First-principles data

Compound; Space group; Method; Result
Ca2SbO3(OH)3; P63cm; r²SCAN, of the electrons alone, at long wavelengths; "refractive index 1.705; birefringence 0.009"
HfZr2TiN4; P4/mmm; PET-OMat-S (machine-learned potential); lowest optical phonon at the zone centre (negative if imaginary) 157.3 cm⁻¹